First-principles data

| formula | space group | case | theory | remark | result |
|---|---|---|---|---|---|
| Sn2Al2Ca2O9 | Pbcn, #60 | Sn vacancy defect, growth conditions giving the lowest defect formation energy | r2SCAN with HSE06 band edges | - | charge-state +3 formation energy (E_F at the VB maximum) 3.90 eV; charge-state +2 formation energy (E_F at the VB maximum) 3.82 eV; charge-state +1 formation energy (E_F at the VB maximum) 5.17 eV; charge-state 0 formation energy (E_F at the VB maximum) 7.15 eV; charge-state -1 formation energy (E_F at the VB maximum) 9.85 eV |
| GaAl2N3 | Cm | N on Al's site, site 2a at 0.67 0 0.33 | r2SCAN with HSE06 band edges | further charges may be stable | unpaired electron number in the q = +2 state 0.00; unpaired electron number in the q = +1 state 1; unpaired electron number in the q = 0 state 0.00; unpaired electron number in the q = -1 state 1; unpaired electron number in the q = -2 state 0.00 |
| NaH6TeO6F | R3, #146 | - | hybrid DFT (HSE06) | - | calculated bandgap energy 6.0 eV |
| C2H6MnO6P2 | P-1, #2 | - | r2SCAN+rVV10 | - | elastic constant C45 9.1 GPa; elastic constant C46 -2.9 GPa; elastic constant C56 -2.9 GPa |
| Ga2Mg3Ca2 | C2/m, #12 | - | DFT (r2SCAN) | - | principal component of the electric field gradient at the calcium site 1.21 ×10²¹ V/m²; Ca-site field-gradient asymmetry parameter 0.95; magnitude of C_Q(Ca) 1.19 MHz; Ca NQR frequency ν_NQR (highest line) 0.230 MHz; principal component of the electric field gradient at the gallium site 4.04 ×10²¹ V/m²; Ga-site field-gradient asymmetry parameter 0.66 |
| K3Ca2UO6 | C2/m | at 600 K | r2SCAN+U | - | cutoff frequency for 50% of the phonon heat transport 62 1/cm; cutoff frequency for 90% of the phonon heat transport 367 1/cm |
| TaTiS3 | P2_1/m, #11 | - | DFT (r2SCAN) | - | elastic constant C46 13.0 GPa |
| Sn2Cu2AgAu2 | C2/m, #12 | - | DFT (LDA) | doubtful | electronic DOS in a window of about ±0.2 eV centered on the Fermi energy 0.312 states/eV per atom |
| n = 2 Ruddlesden–Popper Ti2Sr3O7 | - | - | DFT (r2SCAN) | - | one-dimensional r.m.s. amplitude of vibration of strontium atoms at 298 K 0.080 Å; one-dimensional r.m.s. amplitude of vibration of titanium atoms at 298 K 0.064 Å; one-dimensional r.m.s. amplitude of vibration of oxygen atoms at 298 K 0.088 Å |
| Cu2BaGeS3Se | P1, #1 | - | hybrid DFT (HSE06) | - | calculated bandgap energy 1.9 eV |
| cubic lead selenide (110)/orthorhombic gadolinium aluminate (001) heterojunction | - | - | r2SCAN+rVV10 with HSE06 band edges | 4f levels left out | E_v(PbSe) - E_v(GdAlO3) 2.89 eV; E_c(PbSe) - E_c(GdAlO3) -3.63 eV |
| a-SrO–Al2O3–SiO2 (44.3 mol% SrO, 19.8 mol% Al2O3, 35.9 mol% SiO2) | - | - | r2SCAN+rVV10 | a learned potential made the glass | 300 K min. thermal conductivity (Cahill-Pohl) 0.91 W/m·K; Cahill-Pohl minimum thermal conductivity at high temperature 1.0 W/m·K; longitudinal sound speed c_L 5.24 km/s; transverse speed of sound 2.82 km/s |